DFT results

* Mg3 Mo1 O6 [R3, rhombohedral], conduction electrons: r²SCAN+SOC Seebeck coefficient at 300 K and a carrier concentration of 1e+18 cm⁻³ -730 μV/K, Seebeck coefficient at 300 K and a carrier concentration of 1e+19 cm⁻³ -531 μV/K, Seebeck coefficient at 300 K and a carrier concentration of 1e+20 cm⁻³ -335 μV/K, Seebeck coefficient at 300 K and a carrier concentration of 1e+21 cm⁻³ -154 μV/K
* Mn2 Nb1 O8 Zr1 [Cmmm, orthorhombic]: DFT-r2SCAN mean atomic spin moment of manganese including its induced spin density 3.39 μ_B
* ZnAlPS [R3m], Ga substituting for Zn, 1 in 16: DFT-r2SCAN a 3.848 Å, cell parameter along the c axis 18.76 Å, change in average atomic volume 0.070 %
* As4 Sn1 Te7 [P$\bar{3}$m1, trigonal], conduction electrons: HSE06+SOC Seebeck coefficient at 300 K and a carrier concentration of 1e+18 cm⁻³ -173 μV/K, Seebeck coefficient at 300 K and a carrier concentration of 1e+19 cm⁻³ -108 μV/K, Seebeck coefficient at 300 K and a carrier concentration of 1e+20 cm⁻³ -67 μV/K
* Au2 Ca5 Sn1 [I4/mcm, tetragonal]: DFT-r2SCAN CIELAB lightness L* 79, CIELAB a* -1, colour coordinate b* 4, CIELAB chroma 4
* Pt2Ga3 on GaP(110): DFT-r2SCAN γ$_{int}$ 1.00 J/m²
* Br2 Se2 U1 [P$\bar{1}$, triclinic]: r²SCAN+rVV10 energy above hull (E$_{hull}$) 0.0 meV atom⁻¹, energy of cohesion 4.19 eV per atom, density 5.93 g/cm^3, SOC-corrected formation energy -1.307 eV per atom
* monoclinic HfO2 [P21/c], S on O's site next to Ti on Hf's site: DFT-r2SCAN E(+2/+4) - E$_{VBM}$ 1.04 eV, E(0/+2) - E$_{VBM}$ 1.26 eV, E(−1/0) - E$_{VBM}$ 3.35 eV, E(−2/−1) - E$_{VBM}$ 4.35 eV
* C5FeS5 [C2/c], at 2 GPa: HSE12 calculated E$_g$ 2.67 eV
* ordered Hg$_{0.5}$Cd$_{0.5}$S [Pna2$_1$, orthorhombic], 300 K: r²SCAN+rVV10 κ$_{ph}$ ∥ a 0.66 W/mK, lattice thermal conductivity along the b axis 0.70 W/mK, phonon thermal conductivity parallel to c 0.75 W/mK
* eulytite-type Bi$_4$Ge$_3$O$_{12}$(110) deposited on cubic CdS(110): r²SCAN+rVV10 with HSE06 band edges VBO (Bi$_4$Ge$_3$O$_{12}$ − CdS) -0.82 eV
* Ba2 Ga1 Ge1 N1 [P2$_1$/m, monoclinic], point defect Si$_{Ga}$, under the most favorable growth conditions for the defect: r²SCAN+rVV10 with HSE06 band edges (remark: further charges may be stable) formation energy for E$_F$ in the middle of the band gap 1.59 eV
* C3 N6 Y2 [R$\bar{3}$c, rhombohedral], point defect Hf$_{Y}$: r²SCAN with HSE06 band edges zero-phonon line for hole capture in charge state -1 3.91 eV, Franck–Condon relaxation energy on hole trapping by the -1 charge state 1.29 eV, average phonon energy for hole capture in charge state -1 89 meV, classical activation barrier to radiationless hole capture at a centre of charge -1 1.34 eV, free-to-bound emission peak (radiative hole capture, initial q = -1) 2.63 eV, emission linewidth at 300 K for hole capture by the -1 charge state 0.82 eV
* Bi4Si3O12 [I-43d]: DFT-PBE polycrystalline shear modulus G 48.5 GPa, orientation-averaged Young's modulus 112 GPa, Poisson's ratio of a randomly oriented polycrystal 0.152, elastic tensor component C$_{11}$ 121 GPa, elastic tensor component C$_{12}$ 19.7 GPa, elastic tensor component C$_{13}$ 19.7 GPa
* Be1 Pu1 Rb1 Se3 [P2$_1$/m, monoclinic]: r²SCAN+rVV10 shifted to the HSE06 gap RI at 589 nm (29° from the c axis) 2.13, RI at 589 nm (vibration direction 47° from a) 2.53, refractive index along the b axis at 589 nm 2.72
* As4 Cd1 Ga4 Se1 [R3m, rhombohedral], p-type conduction: r²SCAN+SOC (remark: The undoped crystal's own electrons and holes change the coefficient by 10 μV/K or more up to 10¹⁸ per cm³ at 900 K, and the second set's often at heavier doping and lower temperature too. Those values hang on the gap, and on giving electrons and holes the same relaxation time. r2SCAN usually makes a gap too narrow. HSE06 gives these bands a gap of 1.04 eV) maximum PF/τ at 300 K with a Seebeck coefficient of at least 100 μV/K in magnitude 2.9 ×10¹⁰ W/(m K² s)
* Au2AgZn4 [R-3m]: DFT-r2SCAN density 10.93 g/cm^3, average nearest-neighbour interatomic distance 2.591 Å, a 4.383 Å, cell parameter along the c axis 20.91 Å, average of the 14 shortest interatomic distances from the Ag site 2.879 Å
* F6 Pd1 Si1 [R$\bar{3}$, rhombohedral]: DFT-r2SCAN E$_{VBM}$ − E$_{VBM}$(opposite spin) 0.07 eV, conduction band edge splitting ΔE$_c$ between spin channels 3.36 eV
* Ca1 O6 Ru2 [Pnma, orthorhombic]: DFT-r2SCAN formation energy from the elements -1.66 eV per atom
* Pd2 Pt1 Rh2 [Cmcm, orthorhombic]: DFT-r2SCAN bare conduction-electron plasma energy E$_p$ 5.76 eV, lowest of the three principal unscreened plasma energies 4.74 eV, lowest plasmon frequency 8.26 eV, plasmonic quality factor −ε$_1$/ε$_2$ at 633 nm 1.2, solar absorptance of an opaque sample 18 %, fraction of daylight transmitted by a 10-nm-thick film 15 %
* Fm-3m YSb(100) on P-1 HfZrO4(110) [baddeleyite (110)]: r²SCAN+rVV10 with HSE06 band edges (remark: this method failed a lab check: a barrier's change between two metals on one substrate) n-SBH 1.13 eV, p-SBH 4.24 eV
* Hf3TaC2N2 [P4/mmm]: MS0 density of states within about 0.2 eV of the Fermi energy 0.273 states/eV per atom
* Ag1 Cu1 Ga2 O4 [P$\bar{6}$m2, hexagonal]: DFT-r2SCAN m$_e$* (DOS) 0.49 m₀, effective density of states in the conduction band at 300 K 8.5e+18 per cm³, ΔE to next CB 1.65 eV, effective mass of holes 3.2 m₀, hole density-of-states effective mass 10 m₀, effective DOS N$_v$ (T = 300 K) 8.1e+20 per cm³
* NaFe$_2$(SO$_3$)$_2$(OH)·H$_2$O [P$\bar{1}$, triclinic]: r²SCAN+U+rVV10 bulk elastic modulus 49 GPa
* Br3 I4 Se1 Ta3 [P3m1, trigonal]: DFT-HSE06 calculated minimum direct band gap 1.49 eV, calculated band gap with SOC 1.46 eV, calculated minimum direct band gap with spin-orbit coupling 1.49 eV
* F2 Mn1 S6 [C2/m, monoclinic], biaxially strained by -1.2% in the (010) plane: r²SCAN+rVV10 longest Mn bond length in the first coordination shell 2.146 Å, relative change in the (010) interplanar spacing 1.002 %
* Cu1 S1 Sc1 Se2 Sr1 [Cmcm, orthorhombic]: DFT-r2SCAN B/G ratio 1.65, speed of longitudinal sound waves 4.79 km s⁻¹, transverse sound velocity 2.77 km s⁻¹, v$_m$ 3.08 km s⁻¹, Debye temperature θ$_D$ 329 K, κ$_L$,min 0.74 W/mK
* B1 Cl1 Gd4 O7 [P2$_1$/c, monoclinic]: DFT-r2SCAN conduction-band effective mass 15.00 m₀
* Co1 Y2 [C2/m, monoclinic]: DFT-r2SCAN DOS at the Fermi level 0.72 per eV per atom
* Ba3Ca3As2P4 [P-62m], Lu substituting for Ba, 16.7% Lu: DFT-r2SCAN a 7.975 Å, cell parameter along the c axis 6.163 Å, mean dopant–neighbour distance over the 6 closest atoms 2.985 Å, change in average atomic volume -4.299 %
* FeTiTe [F-43m]: DFT-r2SCAN density 7.70 g/cm^3, energy relative to competing phases 150 meV atom⁻¹, energy of cohesion 4.28 eV per atom
* Br4 Ca2 Cl3 Cs3 [Immm, orthorhombic]: r²SCAN+rVV10 m$_e$* (DOS) 0.42 m₀, effective density of states in the conduction band at 300 K 6.8e+18 per cm³, ΔE to next CB 0.09 eV, effective mass of holes 6.2 m₀, hole density-of-states effective mass 6.6 m₀, effective DOS N$_v$ (T = 300 K) 4.3e+20 per cm³